Simulation summary

VCo8 (I4/mmm) was studied in r2SCAN, where its lightness (L*) equals 83, its a* (CIELAB colour) equals 1, its b* equals 3 and its chroma C* equals 4.

LaYIr2Ge4 (Immm) was studied in r2SCAN, where its lightness (L*) equals 70, its a* (CIELAB colour) equals 1, its b* equals -3 and its chroma C* equals 3.

Within r2SCAN, VNiIr2 (P4/mmm) is found to have a lightness (L*) of 87, an a* (CIELAB colour) of -1, a b* of 2 and a chroma C* of 2.

Within r2SCAN, Mg2Ag6Ga (P4_2/mnm) is found to have a lightness (L*) of 87, an a* (CIELAB colour) of 2, a b* of 2 and a chroma C* of 3.

CaVMnP2 (I-4m2) was studied in r2SCAN, where its lightness (L*) equals 70, its a* (CIELAB colour) equals -3, its b* equals 0.00 and its chroma C* equals 3.

Zr6IrAl2 (P-62m) was studied in r2SCAN, where its lightness (L*) equals 77, its a* (CIELAB colour) equals 3, its b* equals -2 and its chroma C* equals 3.

Within r2SCAN, La3Rh2Cu2Si4 (Immm) is found to have a lightness (L*) of 72, an a* (CIELAB colour) of 1, a b* of 1 and a chroma C* of 2.

Within r2SCAN, Sc3Ag8 (C2/m) is found to have a lightness (L*) of 77, an a* (CIELAB colour) of 1, a b* of 6 and a chroma C* of 7.

Within r2SCAN, Ti4Rh5In (P4/mmm) is found to have a lightness (L*) of 74, an a* (CIELAB colour) of 1, a b* of -3 and a chroma C* of 3.

Within r2SCAN, CaIrGaSn (Amm2) is found to have a lightness (L*) of 74, an a* (CIELAB colour) of 5, a b* of 6 and a chroma C* of 8.

Within r2SCAN, Zr5Pb3P (P6_3/mcm) is found to have a lightness (L*) of 76, an a* (CIELAB colour) of -1, a b* of 6 and a chroma C* of 6.

Au4AlP10 (R3m) was studied in r2SCAN, where its lightness (L*) equals 69, its a* (CIELAB colour) equals -2, its b* equals -3 and its chroma C* equals 3.

ScMgSi (I4/mmm) was studied in r2SCAN, where its lightness (L*) equals 76, its a* (CIELAB colour) equals -2, its b* equals 4 and its chroma C* equals 5.

Within r2SCAN, Sr2Ga3Si (Fmmm) is found to have a lightness (L*) of 74, an a* (CIELAB colour) of -6, a b* of 6 and a chroma C* of 8.

YAg2Zn2 (C2/m) was studied in r2SCAN, where its lightness (L*) equals 78, its a* (CIELAB colour) equals 3, its b* equals -1 and its chroma C* equals 3.

Fe2AlSi (P4/mmm) was studied in r2SCAN, where its lightness (L*) equals 75, its b* equals 7 and its chroma C* equals 7.